Simulation summary

* Co₄Ir₂Ni₃ (C2/m): HSE06 (remark: doubtful: the cell isn't fully relaxed) density of electronic states g(E) within roughly 0.4 eV on either side of the Fermi level 0.368 states/eV per atom, spin polarization near the Fermi level -38.07 %, maximum local spin moment 2.299 μ_B
* K2Hg3Sn2S8 (Aea2): r2SCAN, corrected for spin-orbit coupling enthalpy of formation -0.66 eV/atom
* Ga3AlN4 (Cm): r2SCAN single-crystal elastic constant C44 115 GPa, single-crystal elastic constant C55 131 GPa, single-crystal elastic constant C66 107 GPa, single-crystal elastic constant C15 27.0 GPa, single-crystal elastic constant C25 -15.9 GPa, single-crystal elastic constant C35 -13.6 GPa
* BaSr₃Zn₄ (P4/mmm): r2SCAN unscreened intraband plasma energy 4.22 eV, minimum Drude plasma frequency over polarization directions 4.04 eV, lowest plasmon energy ħω_pl 9.19 eV, −Re(ε)/Im(ε) at a wavelength of 633 nm 0.66, solar absorptance of an opaque sample 32 %, T_vis of a 10 nm film 39 %
* GaSnGe₂ (I4̄2d): r2SCAN gallium 4s occupation number per atom 1.1, gallium 4s band centre (filled states only, Fermi level at zero) -6.40 eV, gallium 4p occupation number per atom 2.0, gallium 4p band centre (filled states only, Fermi level at zero) -3.29 eV, tin 5s occupation number per atom 1.3, tin 5s band centre (filled states only, Fermi level at zero) -7.13 eV
* InGaZnO₄ (P2/m), N substituting for O complexed with a missing O atom, ordered alloy: r2SCAN (remark: the host may rearrange around N_O–v_O(+4); N_O–v_O(+4) may not be converged) transition level ε(+4/+2) measured from the VBM -0.33 eV
* SrFeAlO4 (I-4): r2SCAN+U mean on-site force constant Φ_ii of Sr 94 N/m, mean on-site force constant Φ_ii of Fe 390 N/m, mean on-site force constant Φ_ii of Al 433 N/m, mean on-site force constant Φ_ii of O 233 N/m
* Sr₆MgZn₅ (Cmmm): r2SCAN reflectance at 450 nm 61 %, reflectance at 550 nm 60 %, reflectance at 633 nm 58 %, reflectance at 650 nm 58 %
* Bi2Se3 on SnS: r2SCAN+rVV10 (remark: unreliable, as it has next to no gap) binding energy per unit area 17.72 meV/Å², d_int 3.231 Å, interfacial dipole 0.24 eV
* HoPdGa (Pnma): r2SCAN Ho 5d partial density of states at the Fermi level per eV per Ho atom 0.60, Pd 4d partial density of states at the Fermi level per eV per Pd atom 0.19, Ga 4s partial density of states at the Fermi level per eV per Ga atom 0.042, Ga 4p partial density of states at the Fermi level per eV per Ga atom 0.63
* amorphous Si74N17O9 at 2.383 g/cm³: r2SCAN+rVV10 (remark: a learned potential made the glass) Cahill-Watson-Pohl minimum thermal conductivity at T = 300 K 1.1 W/mK, Cahill-Pohl lower limit to the thermal conductivity at high T 1.4 W/mK, longitudinal wave velocity 7.81 km s⁻¹, transverse sound velocity v_t 4.58 km s⁻¹
* In₂GaAs₃ (I4̄m2): r2SCAN lattice parameter along the a axis 4.211 Å, c-axis length 17.94 Å
* Mn6CoPt (P4/mmm): r2SCAN saturation magnetization 0.76 T, spin polarisation P(E_F) -63 %
* Zn₃Mo₂O₉ (P2₁/m), native Zn interstitial: r2SCAN with HSE06 band edges (remark: further charges may be stable) N_unpaired (q = +2) 0.00, N_unpaired (q = +1) 1, N_unpaired (q = 0) 0.00
* colquiriite-type LiCaGaF₆: r2SCAN + SOC magnitude of the valence-band spin splitting 0.00 meV, spin-splitting parameter α of the valence band 0.00 eV Å, conduction band spin-splitting energy 0.00 meV, spin-splitting parameter α of the conduction band 0.00 eV Å
* RbMg2Cd2Sb3 (P-4m2): r2SCAN+rVV10 E_above_hull 0.0 meV per atom, cohesive energy (E_coh) 2.37 eV/atom, mass density 4.90 g/cc, SOC-corrected formation energy -0.434 eV/atom
* Fe(NH₃)₂PO₄ (P2₁/c): r2SCAN+U E_above_hull 0.0 meV per atom, mass density 2.50 g/cc
* RbHgPuSe₃ (Cmcm): r2SCAN+rVV10 depth of the other spin channel's band edge below the valence band maximum 1.16 eV, opposite-spin conduction band edge above the CBM 0.14 eV
* C₈H₂Ni₂O₆ (R3̄): r2SCAN+rVV10 oxygen 2p occupation number per atom 4.8, occupied O 2p band centre relative to the VBM -4.99 eV
* ScRuRhIn (Pmmm): r2SCAN λ_dip (reflectance) 410 nm, reflectivity at the dip 43 %
* Ba2Nb2O7 (Cmc21): r2SCAN (remark: signs depend on the cell's orientation) r51 Pockels coefficient -41.4 pm/V, r33 Pockels coefficient -16.0 pm/V, r13 Pockels coefficient -6.93 pm/V, r23 Pockels coefficient -3.35 pm/V, r42 Pockels coefficient -0.93 pm/V
* Ca2Ir2Si2C (C2/m): r2SCAN single-crystal elastic constant C46 0.2 GPa
* ZrRu₂Si (Fm3̄m), external pressure of 6 GPa: r2SCAN lowest optical phonon frequency at Γ (imaginary shown as negative) 232.2 1/cm, mean κ_lat (T = 300 K) 19.22 W/mK, mean phonon thermal conductivity κ_ph at 300 K, excluding phonon-isotope scattering 22.06 W/mK
* M-Nb2O5 (I4/mmm), holes: HSE06 + SOC (remark: The holes are so heavy that they may hop rather than move in bands, which the calculation assumes) maximum PF/τ at 300 K 6.0 ×10¹⁰ W/(m K² s), maximum PF/τ at 600 K 11 ×10¹⁰ W/(m K² s), maximum PF/τ at 900 K 14 ×10¹⁰ W/(m K² s)
* Ta₂Ru₃In (P4/mmm): PBEsol out-of-plane (c-axis) ρλ product 193.7 10⁻¹⁶ Ω m²
* CsAs₃O₈ (P3̄): r2SCAN κ_L along the highest-κ direction at 300 K (r2SCAN, BTE) 3.16 W/mK
* HfCo3B2 (P6/mmm): r2SCAN Hf 5d partial density of states at the Fermi level per eV per Hf atom 0.16, Co 3d partial density of states at the Fermi level per eV per Co atom 0.46, B 2p partial density of states at the Fermi level per eV per B atom 0.13
* Zr3SeTe5 (P3m1), +1.6% biaxial strain in the (0001) plane: r2SCAN+D3(BJ) lattice parameter along the a axis 4.013 Å, c-axis length 19.81 Å, mass density 5.956 g/cc, average nearest-neighbor distance ⟨d_NN⟩ 2.867 Å, d_min(Zr–first shell) 2.710 Å, maximum first-shell bond length around zirconium 2.935 Å
* Bi2Au5F21 (P-1): r2SCAN + SOC magnitude of the valence-band spin splitting 0.00 meV, spin-splitting parameter α of the valence band 0.00 eV Å, conduction band spin-splitting energy 0.00 meV, spin-splitting parameter α of the conduction band 0.00 eV Å
* FeSb₂O(O₃)F₁₁ (P1): r2SCAN+U+rVV10 enthalpy of formation -1.90 eV/atom
* TaNbO₅ (P2₁/c), (302̄)-oriented surface, a half-occupied layer of O termination above a half-occupied layer of O and NbO: r2SCAN theoretical band gap at the surface 2.31 eV
* RbLaMo₂O₈ (P4/nnc): r2SCAN electron mass m* in the basal (ab) plane 5.6 m0, effective mass of electrons along the crystallographic c axis 5.8 m0